Calculated properties

HSE06 + spin-orbit coupling gives ScAuCaSe3 [P21/m, #11] a undoped conductivity over relaxation time (300 K) of 0.042 ×10¹⁸ per Ω m s, a undoped conductivity over relaxation time (600 K) of 0.63 ×10¹⁸ per Ω m s and a undoped conductivity over relaxation time (900 K) of 1.9 ×10¹⁸ per Ω m s.
r2SCAN + spin-orbit coupling predicts that Mo2WSe2S4 [P3m1, #156] (remark: The undoped crystal's own electrons and holes change the coefficient by 10 μV/K or more up to 10¹⁹ per cm³ at 900 K, and the second set's often at heavier doping and lower temperature too. Those values hang on the gap, and on giving electrons and holes the same relaxation time. r2SCAN usually makes a gap too narrow. HSE06 gives these bands a gap of 1.08 eV) has a undoped conductivity over relaxation time (600 K) of 0.0029 ×10¹⁸ per Ω m s and a undoped conductivity over relaxation time (900 K) of 0.062 ×10¹⁸ per Ω m s.
HSE06 + spin-orbit coupling gives GST-124 (GeSb2Te4) [Pbam, #55] a undoped conductivity over relaxation time (c, 300 K) of 0.0030 ×10¹⁸ per Ω m s, a undoped conductivity over relaxation time (c, 600 K) of 0.33 ×10¹⁸ per Ω m s and a undoped conductivity over relaxation time (c, 900 K) of 2.1 ×10¹⁸ per Ω m s.
r2SCAN + spin-orbit coupling gives CuBS2 [P21, #4] (remark: The undoped crystal's own electrons and holes change the coefficient by 10 μV/K or more up to 10¹⁸ per cm³ at 900 K, and the second set's often at heavier doping and lower temperature too. Those values hang on the gap, and on giving electrons and holes the same relaxation time. r2SCAN usually makes a gap too narrow. HSE06 gives these bands a gap of 1.96 eV) a undoped conductivity over relaxation time (600 K) of 0.00017 ×10¹⁸ per Ω m s and a undoped conductivity over relaxation time (900 K) of 0.014 ×10¹⁸ per Ω m s.
r2SCAN + spin-orbit coupling predicts that Ag3SO4F [P-43m, #215] (remark: The undoped crystal's own electrons and holes change the coefficient by 10 μV/K or more up to 10¹⁸ per cm³ at 900 K, and the second set's often at heavier doping and lower temperature too. Those values hang on the gap, and on giving electrons and holes the same relaxation time. r2SCAN usually makes a gap too narrow. HSE06 gives these bands a gap of 2.55 eV) has a undoped conductivity over relaxation time (900 K) of 0.0076 ×10¹⁸ per Ω m s.
HSE06 + spin-orbit coupling predicts that HfScCuSe4 [Imma, #74] has a undoped conductivity over relaxation time (300 K) of 0.00010 ×10¹⁸ per Ω m s, a undoped conductivity over relaxation time (600 K) of 0.029 ×10¹⁸ per Ω m s and a undoped conductivity over relaxation time (900 K) of 0.24 ×10¹⁸ per Ω m s.
HSE06 + spin-orbit coupling gives B2 FeTi a undoped conductivity over relaxation time (300 K) of 240 ×10¹⁸ per Ω m s, a undoped conductivity over relaxation time (600 K) of 240 ×10¹⁸ per Ω m s and a undoped conductivity over relaxation time (900 K) of 240 ×10¹⁸ per Ω m s.
r2SCAN + spin-orbit coupling gives orthorhombic strontium metaplumbate (remark: The undoped crystal's own electrons and holes change the coefficient by 10 μV/K or more up to 10¹⁹ per cm³ at 900 K, and the second set's often at heavier doping and lower temperature too. Those values hang on the gap, and on giving electrons and holes the same relaxation time. r2SCAN usually makes a gap too narrow) a undoped conductivity over relaxation time (a, 600 K) of 0.00077 ×10¹⁸ per Ω m s, a undoped conductivity over relaxation time (a, 900 K) of 0.035 ×10¹⁸ per Ω m s, a undoped conductivity over relaxation time (b, 600 K) of 0.00059 ×10¹⁸ per Ω m s, a undoped conductivity over relaxation time (b, 900 K) of 0.027 ×10¹⁸ per Ω m s, a undoped conductivity over relaxation time (c, 600 K) of 0.00052 ×10¹⁸ per Ω m s and a undoped conductivity over relaxation time (c, 900 K) of 0.024 ×10¹⁸ per Ω m s.
HSE06 + spin-orbit coupling gives Ga2SrTe4 [Cccm, #66] a undoped conductivity over relaxation time (600 K) of 0.00089 ×10¹⁸ per Ω m s and a undoped conductivity over relaxation time (900 K) of 0.026 ×10¹⁸ per Ω m s.
HSE06 + spin-orbit coupling predicts that Ca3Ga5 [Cmcm] has a undoped conductivity over relaxation time (300 K) of 200 ×10¹⁸ per Ω m s, a undoped conductivity over relaxation time (600 K) of 190 ×10¹⁸ per Ω m s and a undoped conductivity over relaxation time (900 K) of 190 ×10¹⁸ per Ω m s.
r2SCAN + spin-orbit coupling predicts that H-phase Ti2CS (remark: The undoped crystal's own electrons and holes change the coefficient by 10 μV/K or more up to 10²¹ per cm³ at 300 K, up to 10²¹ at 600 K and up to 10²¹ at 900 K, and the second set's often at heavier doping and lower temperature too. Those values, of which some even have their sign reversed, hang on the overlap, and on giving electrons and holes the same relaxation time. r2SCAN can close a real gap) has a undoped conductivity over relaxation time (300 K) of 140 ×10¹⁸ per Ω m s, a undoped conductivity over relaxation time (600 K) of 150 ×10¹⁸ per Ω m s and a undoped conductivity over relaxation time (900 K) of 170 ×10¹⁸ per Ω m s.
r2SCAN + spin-orbit coupling predicts that GaMgN [P4/nmm, #129] (remark: The undoped crystal's own electrons and holes change the coefficient by 10 μV/K or more up to 10²¹ per cm³ at 300 K, up to 10²¹ at 600 K and up to 10²¹ at 900 K, and the second set's often at heavier doping and lower temperature too. Those values, of which some even have their sign reversed, hang on the overlap, and on giving electrons and holes the same relaxation time. r2SCAN can close a real gap) has a undoped conductivity over relaxation time (300 K) of 760 ×10¹⁸ per Ω m s, a undoped conductivity over relaxation time (600 K) of 760 ×10¹⁸ per Ω m s and a undoped conductivity over relaxation time (900 K) of 760 ×10¹⁸ per Ω m s.
HSE06 + spin-orbit coupling predicts that Al5AgTe8 [P-42m, #111] has a undoped conductivity over relaxation time (a, 900 K) of 0.00076 ×10¹⁸ per Ω m s and a undoped conductivity over relaxation time (c, 900 K) of 0.00027 ×10¹⁸ per Ω m s.
r2SCAN + spin-orbit coupling predicts that ditin trioxide (Sn2O3) [C2/m, #12] has a undoped conductivity over relaxation time (900 K) of 0.00096 ×10¹⁸ per Ω m s.
HSE06 + spin-orbit coupling gives CdGa4As4Se [R3m] a undoped conductivity over relaxation time (600 K) of 0.00010 ×10¹⁸ per Ω m s and a undoped conductivity over relaxation time (900 K) of 0.0058 ×10¹⁸ per Ω m s.
HSE06 + spin-orbit coupling predicts that Sn8Ba3Li4 [C2/m, #12] has a undoped conductivity over relaxation time (third, 300 K) of 24 ×10¹⁸ per Ω m s, a undoped conductivity over relaxation time (third, 600 K) of 24 ×10¹⁸ per Ω m s and a undoped conductivity over relaxation time (third, 900 K) of 26 ×10¹⁸ per Ω m s.
HSE06 + spin-orbit coupling gives PdK2As2 [Cmcm, #63] a undoped conductivity over relaxation time (900 K) of 0.0027 ×10¹⁸ per Ω m s.
r2SCAN + spin-orbit coupling predicts that Ti3Ni4Sb4 [I-42m] (remark: The undoped crystal's own electrons and holes change the coefficient by 10 μV/K or more up to 10¹⁸ per cm³ at 600 K and up to 10²⁰ at 900 K, and the second set's often at heavier doping and lower temperature too. Those values, of which some even have their sign reversed, hang on the gap, and on giving electrons and holes the same relaxation time. HSE06 gives these bands a gap of 0.81 eV) has a undoped conductivity over relaxation time (a, 600 K) of 0.014 ×10¹⁸ per Ω m s, a undoped conductivity over relaxation time (a, 900 K) of 0.24 ×10¹⁸ per Ω m s, a undoped conductivity over relaxation time (c, 600 K) of 0.015 ×10¹⁸ per Ω m s and a undoped conductivity over relaxation time (c, 900 K) of 0.28 ×10¹⁸ per Ω m s.
r2SCAN + spin-orbit coupling gives Bi2Pt3S2 [I213, #199] (remark: The undoped crystal's own electrons and holes change the coefficient by 10 μV/K or more up to 10²¹ per cm³ at 300 K, up to 10²¹ at 600 K and up to 10²¹ at 900 K, and the second set's often at heavier doping and lower temperature too. Those values, of which some even have their sign reversed, hang on the overlap, and on giving electrons and holes the same relaxation time. r2SCAN can close a real gap) a undoped conductivity over relaxation time (300 K) of 130 ×10¹⁸ per Ω m s, a undoped conductivity over relaxation time (600 K) of 130 ×10¹⁸ per Ω m s and a undoped conductivity over relaxation time (900 K) of 130 ×10¹⁸ per Ω m s.
r2SCAN + spin-orbit coupling gives copper silver sulfide (AgCuS) [Cmcm, #63] (remark: The undoped crystal's own electrons and holes change the coefficient by 10 μV/K or more up to 10¹⁹ per cm³ at 600 K and up to 10²⁰ at 900 K, and the second set's often at heavier doping and lower temperature too. Those values, of which some even have their sign reversed, hang on the gap, and on giving electrons and holes the same relaxation time. r2SCAN usually makes a gap too narrow. HSE06 gives these bands a gap of 1.03 eV) a undoped conductivity over relaxation time (300 K) of 0.00087 ×10¹⁸ per Ω m s, a undoped conductivity over relaxation time (600 K) of 0.14 ×10¹⁸ per Ω m s and a undoped conductivity over relaxation time (900 K) of 1.0 ×10¹⁸ per Ω m s.
HSE06 + spin-orbit coupling predicts that Al2GeTe [I-42d] has a undoped conductivity over relaxation time (a, 900 K) of 0.0011 ×10¹⁸ per Ω m s and a undoped conductivity over relaxation time (c, 900 K) of 0.00076 ×10¹⁸ per Ω m s.
r2SCAN + spin-orbit coupling gives SnAg2SeS2 [Cmc21, #36] (remark: The undoped crystal's own electrons and holes change the coefficient by 10 μV/K or more up to 10¹⁹ per cm³ at 600 K and up to 10²⁰ at 900 K, and the second set's often at heavier doping and lower temperature too. Those values, of which some even have their sign reversed, hang on the gap, and on giving electrons and holes the same relaxation time. r2SCAN usually makes a gap too narrow. HSE06 gives these bands a gap of 1.04 eV) a undoped conductivity over relaxation time (c, 300 K) of 0.00052 ×10¹⁸ per Ω m s, a undoped conductivity over relaxation time (c, 600 K) of 0.11 ×10¹⁸ per Ω m s and a undoped conductivity over relaxation time (c, 900 K) of 0.78 ×10¹⁸ per Ω m s.
HSE06 + spin-orbit coupling gives GaAs [P42/mnm] a undoped conductivity over relaxation time (a, 600 K) of 2.6e-05 ×10¹⁸ per Ω m s, a undoped conductivity over relaxation time (a, 900 K) of 0.0028 ×10¹⁸ per Ω m s, a undoped conductivity over relaxation time (c, 600 K) of 1.5e-05 ×10¹⁸ per Ω m s and a undoped conductivity over relaxation time (c, 900 K) of 0.0018 ×10¹⁸ per Ω m s.
r2SCAN + spin-orbit coupling predicts that InBiSeS2 [P21/m, #11] (remark: The undoped crystal's own electrons and holes change the coefficient by 10 μV/K or more up to 10¹⁸ per cm³ at 900 K, and the second set's often at heavier doping and lower temperature too. Those values hang on the gap, and on giving electrons and holes the same relaxation time. r2SCAN usually makes a gap too narrow. HSE06 gives these bands a gap of 1.35 eV) has a undoped conductivity over relaxation time (600 K) of 0.00034 ×10¹⁸ per Ω m s and a undoped conductivity over relaxation time (900 K) of 0.017 ×10¹⁸ per Ω m s.